First-principles data

Task: estimate the LDA result for Mg3CdS4 (P-43m) (uniaxial strain ∥ [001]: -1.5%).
Answer: strain energy 0.484 meV atom⁻¹ and tension-positive uniaxial stress -0.439 GPa